Computed values

When ordered Cd0.2Zn0.8Se0.8S0.2 [Imm2] (T = 300 K) is calculated with DFT (r2SCAN), the lattice thermal conductivity (a) is 11 W/(m K), the lattice thermal conductivity (b) is 8.2 W/(m K) and the lattice thermal conductivity (c) is 9.3 W/(m K).

When NaTlSiF6 [P312] is calculated with DFT (r2SCAN), the mean Bader basin volume (Na) is 8.4 Å³, the mean Bader basin volume (Tl) is 32.5 Å³, the mean Bader basin volume (Si) is 2.3 Å³ and the mean Bader basin volume (F) is 15.9 Å³.

We ran DFT (r2SCAN) on LaAuZn [P-6m2] and found that its unscreened plasma energy of free electrons is 4.62 eV, its least unscreened plasma energy over polarisations is 3.96 eV, its lowest plasmon is 12.29 eV, its plasmonic quality −ε1/ε2 at 633 nm is 0.95, its sunlight absorbed by an opaque piece is 33 % and its daylight through a 10 nm film is 41 %.

We ran DFT (r2SCAN) on the MnPd2 (100) surface [Pnma] (MnPd termination above Pd) and found that its work function is 4.3 eV.

When MgZrZn4 [P6/mmm] is calculated with DFT (r2SCAN), the states at the Fermi level is 0.30 per eV per atom.

When ScMg3AlO6 [R3m] is calculated with DFT (r2SCAN), the theoretical smallest direct gap is 4.420 eV.

When MgV2O5 [Cmcm] is calculated with r2SCAN+U with independent particles and r2SCAN+U's gap, the electronic permittivity by independent particles is 4.15, the absorption coefficient at 589 nm is 0.00 per μm and the limiting solar efficiency of a film 30 nm thick is 2.1 %.

We ran r2SCAN+SOC on YP7 [P21/c] (remark: The undoped crystal's own electrons and holes change the coefficient by 10 μV/K or more up to 10¹⁸ per cm³ at 600 K and up to 10¹⁹ at 900 K, and the second set's often at heavier doping and lower temperature too. Those values, of which some even have their sign reversed, hang on the gap, and on giving electrons and holes the same relaxation time. r2SCAN usually makes a gap too narrow. HSE06 gives these bands a gap of 1.14 eV) and found that its undoped conductivity over relaxation time (best conducting, 600 K) is 0.013 ×10¹⁸ per Ω m s, its undoped conductivity over relaxation time (best conducting, 900 K) is 0.24 ×10¹⁸ per Ω m s, its undoped conductivity over relaxation time (second, 600 K) is 0.0067 ×10¹⁸ per Ω m s, its undoped conductivity over relaxation time (second, 900 K) is 0.12 ×10¹⁸ per Ω m s, its undoped conductivity over relaxation time (third, 600 K) is 0.0024 ×10¹⁸ per Ω m s and its undoped conductivity over relaxation time (third, 900 K) is 0.056 ×10¹⁸ per Ω m s.

When FrGeH3 [Pmn21] is calculated with r2SCAN+rVV10, the energy above hull is 0.0 meV/atom, the density is 4.97 g/cm³ and the formation energy with spin-orbit coupling is -0.193 eV/atom.

We ran r2SCAN+SOC on SrYCuSe2S [Cmcm] and found that its r2SCAN gap with the coupling is 1.34 eV.

When La2Pd3ZnSb4 [P-4m2] is calculated with DFT (r2SCAN), the volume is 23 Å³/atom.

We ran hybrid DFT (HSE06) on Bi_i in BiInTe2 [R3m] (remark: further charges may be stable; The perfect crystal gains by a distortion that a defect or a carrier set off in another calculation, so it is probably unstable at 0 K, and these numbers are for the undistorted form) and found that its transition level above valence band (+1/0) is 0.15 eV and its transition level below conduction band (+1/0) is 0.00 eV.

When RbAl(NH2)4 [P4/n] is calculated with r2SCAN+rVV10, the rms displacement at 298 K (Rb, c) is 0.218 Å, the rms displacement at 298 K (Rb, perpendicular to c) is 0.145 Å, the rms displacement at 298 K (Al, c) is 0.123 Å, the rms displacement at 298 K (Al, perpendicular to c) is 0.115 Å, the rms displacement at 298 K (N, c) is 0.144 Å and the rms displacement at 298 K (N, perpendicular to c) is 0.154 Å.

When Zr3Ni4Bi2Sb2 [I-42m] is calculated with DFT (r2SCAN) (remark: signs depend on the cell's orientation), the piezoelectric strain coefficient (d14) is -1.8 pC/N and the piezoelectric strain coefficient (d36) is -1.3 pC/N.

We ran r2SCAN shifted to the HSE06 gap on Rb2SbO(OH)5 [P-1] and found that its refractive index at 589 nm (at 32° from a) is 1.63, its refractive index at 589 nm (at 26° from b) is 1.64 and its refractive index at 589 nm (at 35° from c) is 1.66.

When AgAl [P4/nmm] is calculated with DFT (r2SCAN), the colour CIELAB (L*) is 86, the colour CIELAB (a*) is 2, the colour CIELAB (b*) is -2 and the colour CIELAB (C*) is 3.

When Ag_Pt in Sr2PtH4 [I4/mmm] (substituted fraction x = 1/5) is calculated with DFT-PBEsol, the substitution energy is 1.4 eV.

We ran r2SCAN+rVV10 on a monoclinic HfS3 (001)/trigonal Ge2Sb2Te5 (0001) junction and found that its work of separation is 0.285 J/m², its shortest distance across is 3.74 Å and its interface dipole is 0.0228 eV.

We ran DFT (r2SCAN) on AgBSe2 [I-42d] and found that its theoretical band gap is 2.1 eV.

When HfFeRuSi [F-43m] is calculated with hybrid DFT (HSE06), the theoretical least direct gap is 1.59 eV, the theoretical band gap with spin-orbit coupling is 1.53 eV and the theoretical least direct gap with spin-orbit coupling is 1.56 eV.

When NiRhSe4 [P21/c] (double counting: fixed, bands: r2scan, kelvin: 600) is calculated with r2SCAN+DMFT at 600 K with a fixed double counting, the magnetic ions' share of the states at the poorer edge of the gap by DMFT, taken as 0 if there is no gap or a wide band sets it is 0.00 %.

When C2H2AgN3 [P-1] is calculated with r2SCAN+rVV10 shifted to the HSE06 gap, the refractive index at long wavelengths is 1.80, the electronic permittivity is 3.23, the refractive index at 589 nm is 1.83, the birefringence at long wavelengths is 0.262, the birefringence at 589 nm is 0.276 and the Abbe number is 36.

We ran DFT (r2SCAN) on Zr6Rh2N [C2/m] and found that its colour CIELAB (L*) is 79, its colour CIELAB (a*) is 0.00, its colour CIELAB (b*) is 5 and its colour CIELAB (C*) is 5.

When HfMnZn2 [R3m] is calculated with DFT (r2SCAN), the density is 9.59 g/cm³, the energy above competing phases is 3 meV/atom, the cohesive energy is 3.36 eV/atom and the states at Fermi level is 0.40 per eV per atom.

When TiVGe [I4/mmm] is calculated with DFT-PBEsol, the volume is 15 Å³/atom.

We ran r2SCAN+U+rVV10 on MnIn2SnCl6 [R-3] and found that its theoretical band gap is 2.7 eV.

We ran DFT (r2SCAN) on LaAg4Zn [F-43m] and found that its unscreened plasma energy of free electrons is 4.18 eV, its lowest plasmon is 9.89 eV, its plasmonic quality −ε1/ε2 at 633 nm is 0.64, its sunlight absorbed by an opaque piece is 36 %, its daylight through a 10 nm film is 26 % and its mean interband ε2 from 800 to 2500 nm is 42.

When ordered Ga0.625Al0.375Te0.125Se0.875 [P3m1] is calculated with HSE06+D3(BJ), the elastic constant C13 is 12.73 GPa, the elastic constant C33 is 45.81 GPa, the elastic constant C44 is 12.59 GPa and the Poisson's ratio (Hill average) is 0.241.

We ran r2SCAN+rVV10 on C18H10F4N2O5Zn [P-1] and found that its mean Bader basin volume (N) is 13.6 Å³, its mean Bader basin volume (H) is 5.1 Å³, its mean Bader basin volume (Zn) is 10.1 Å³, its mean Bader basin volume (C) is 9.0 Å³, its mean Bader basin volume (O) is 16.9 Å³ and its mean Bader basin volume (F) is 15.4 Å³.

We ran r2SCAN+rVV10 on the (100) surface of In4Al15BAs20 [P1] and found that its surface energy is 0.8 J/m2.

When Fr2CaH4 [I4/mmm] is calculated with DFT-PBEsol, the theoretical band gap is 2.4 eV.

When a hexagonal Nb2GaC (0001)/apatite Ca5P3O12F (0001) junction is calculated with r2SCAN+rVV10 (remark: this method failed a lab check: work of separation), the work of separation is 0.791 J/m².